We ran r²SCAN on Ti3SnC2 MAX phase (P63/mmc) and found that its density of electronic states at εF is 0.33 per eV per atom.
When CsSbN2 (Fd-3m, no. 227) is calculated with LC-ωPBE, the theoretical energy gap is 7.09 eV.
We ran r2SCAN+rVV10 on RbKMoS4 (P21/m) and found that its electric field gradient Vzz at Rb is 1.07 ×10²¹ V/m², its rubidium electric field gradient (EFG) asymmetry parameter is 0.66, its magnitude of CQ(Rb) is 3.45 MHz, its highest ν_NQR(Rb) is 1.85 MHz, its electric field gradient Vzz at K is -1.28 ×10²¹ V/m² and its potassium electric field gradient (EFG) asymmetry parameter is 0.98.
We ran r²SCAN on La2GeTaN5 (Cmc21, no. 36) and found that its hole effective mass along [010] is 0.84 m_e, its mh* along a is 2.6 m_e and its m*h,∥c is 2.6 m_e.
We ran r²SCAN on TaPd2Au6 (C2/m) and found that its real relative permittivity (n² − k²) at 633 nm is 8.4 and its ε″(633 nm) is 25.
When Sr2Pd3AgIn4 (P-4m2, no. 115) is calculated with r²SCAN, the volume-normalized absorption cross section of a small nanosphere in water (400–700 nm) is 36 μm²/μm³ and the volume-normalized absorption cross section of a small nanosphere in water (700–1350 nm) is 4.4 μm²/μm³.
We ran r2SCAN+rVV10 on K3TlBi2Se6 (C2/m) and found that its electric field gradient Vzz at Tl is 2.26 ×10²¹ V/m², its thallium electric field gradient (EFG) asymmetry parameter is 0.01, its electric field gradient Vzz at Bi is 1.38 ×10²¹ V/m², its bismuth electric field gradient (EFG) asymmetry parameter is 0.06, its magnitude of CQ(Bi) is 14.1 MHz and its highest ν_NQR(Bi) is 2.35 MHz.
We ran HSE06 on a fluorine-on-oxygen substitution in SbP5O14 (Pnma, no. 62) (Wyck. 4c, x/a = 0.47, y/b = 0.25, z/c = 0.17) (remark: further charges may be stable) and found that its ε(+1/-1) − Ev is 3.88 eV and its Ec − ε(+1/-1) is 2.44 eV.
We ran r²SCAN on Cu2CdSiTe2S2 (C2) and found that its static dielectric constant ε0 is 11.4.
When Sr2CaZn3Sn4 (P-4m2, no. 115) is calculated with r²SCAN, the average net Bader charge per Sr atom is 1.41 e, the average net Bader charge per Ca atom is 1.30 e, the average net Bader charge per Zn atom is -0.17 e and the average net Bader charge per Sn atom is -0.90 e.
When La2GaAl (P21/m, no. 11) is calculated with r²SCAN, the dNN(Ga–Al) is 2.62 Å and the dNN(La–Ga) is 3.26 Å.
When BiInS (C2/m, no. 12) is calculated with HSE06 + spin-orbit coupling, the smallest eigenvalue of the σ/τ tensor at zero doping and 300 K is 0.00024 ×10¹⁸ per Ω m s, the smallest eigenvalue of the σ/τ tensor at zero doping and 600 K is 0.035 ×10¹⁸ per Ω m s and the smallest eigenvalue of the σ/τ tensor at zero doping and 900 K is 0.22 ×10¹⁸ per Ω m s.
When NaBaPdH3 (P63/mmc, no. 194) is calculated with r²SCAN (remark: without LO-TO splitting), the maximum zone-center phonon frequency (no LO-TO splitting) is 1564 cm^-1.
We ran r²SCAN on Cu3(PO4)2·H2O (C2/c, no. 15) and found that its formation energy per atom is -1.55 eV per atom.
When electrons in HfTiO4 (I-4m2) is calculated with r2SCAN + spin-orbit coupling, the maximum S²σ/τ at 300 K is 10 ×10¹⁰ W/(m K² s), the maximum S²σ/τ at 600 K is 21 ×10¹⁰ W/(m K² s) and the maximum S²σ/τ at 900 K is 29 ×10¹⁰ W/(m K² s).
When a carbon-on-oxygen substitution in amorphous Al2MgO4 (mean of the individual site values) is calculated with HSE06 (remark: this method failed its lab check; a learned potential made the glass), the ε(0/-2) − Ev is 3.57 eV and the Ec − ε(0/-2) is 1.61 eV.
When YRh2Ga (R-3m, no. 166) is calculated with r²SCAN, the interband contribution to ε2 at 0.5 eV is 100, the interband contribution to ε2 at 0.75 eV is 64, the interband contribution to ε2 at 1 eV is 40, the interband contribution to ε2 at 1.25 eV is 34, the interband contribution to ε2 at 1.5 eV is 29 and the interband contribution to ε2 at 2 eV is 24.
We ran BLYP on Mg3Rh2Zn4 (C2/m, no. 12) and found that its near-Fermi-level density of states (DOS, window half-width ≈ 0.2 eV) is 0.336 states/eV per atom.
When SrAuF5 (P-1) is calculated with HSE06, the lowest optical-branch frequency at the BZ center (negative for an imaginary mode) is 60.70 cm^-1.
We ran r2SCAN+rVV10 on RuSb2Te (Immm, no. 71) and found that its number of electrons in occupied 4d states per Ru atom is 7.6, its centre of gravity of the occupied Ru 4d states with respect to the Fermi energy is -2.42 eV, its number of electrons in occupied 5s states per Sb atom is 1.7, its centre of gravity of the occupied Sb 5s states with respect to the Fermi energy is -9.30 eV, its number of electrons in occupied 5p states per Sb atom is 3.2 and its centre of gravity of the occupied Sb 5p states with respect to the Fermi energy is -3.00 eV.
When Ti3Mn2Co (P4/mmm, no. 123) is calculated with r²SCAN (remark: metallic, and in good metals electrons carry most of the heat), the ratio of bulk modulus to shear modulus is 1.94, the speed of longitudinal sound waves is 5.91 km/s, the sound velocity vT (shear mode) is 3.27 km/s, the mean sound velocity vm is 3.64 km/s, the Debye temperature is 458 K and the κ_min is 1.2 W m⁻¹ K⁻¹.
When Ga6BAs7 (R3m, no. 160) is calculated with PET-MAD-S 1.6 (machine-learned potential), the lowest optical-branch frequency at the BZ center (negative for an imaginary mode) is 36.98 cm^-1.
We ran r²SCAN on Ba2NpO5 (C2/c, no. 15) and found that its magnitude of ms(Np) with SOC is 0.90 Bohr magnetons.
When a L12 zirconium trialuminide(111) slab (4.7 Å thick film) is calculated with TASK (remark: doubtful), the near-Fermi-level density of states (DOS, window half-width ≈ 0.2 eV) is 0.387 states/eV per atom.
When a lanthanum-on-calcium substitution in SrCa2Se3 (P-3m1, no. 164) is calculated with r2SCAN+rVV10 with HSE06 band edges, the ε(+1/0) − Ev is 2.90 eV and the donor ionization energy (+1/0) is 0.07 eV.
When Ag2RhV2S6 (P-1, no. 2) is calculated with r²SCAN, the ΔE_hull is 21 meV atom⁻¹, the crystal binding energy relative to isolated atoms is 4.22 eV per atom and the theoretical density is 4.64 g/cm³.
When Li2CdSn (Fm-3m) is calculated with PBEsol + spin-orbit coupling, the superconducting pairing gap is 0.29 meV, the spread in the pairing gap Δ is 49 %, the London penetration length is 40 nm, the coherence length ξ is 430 nm, the electronic heat capacity coefficient renormalised by electron-phonon coupling is 4.4 mJ/(K² mol of formula units) and the spin-summed density of states at the Fermi energy is 0.28 per eV per atom.
We ran r2SCAN+rVV10 on W2TeSeS2 (Amm2, no. 38) and found that its magnetization M is 0.00 μB per atom.
We ran r2SCAN+U on calcite-type vanadium(III) borate and found that its bulk modulus is 204 GPa.
We ran PBEsol on CaNiGa4 (Pmma, no. 51) and found that its formation energy per atom is -0.44 eV per atom.
When M'-type gadolinium orthotantalate (at a temperature of 300 K) is calculated with r²SCAN, the median heat-carrier MFP is 32 nm, the median heat-carrier speed is 2.7 km/s and the thermal-conductivity-weighted median phonon lifetime is 11 ps.
When a RbYS2(10-14) [R-3m]/CsS(011) [Immm] stack is calculated with r2SCAN+rVV10, the W_sep is 0.312 J/m2, the smallest cross-interface atomic separation is 3.24 Å and the interface dipole (ID) is 0.913 eV.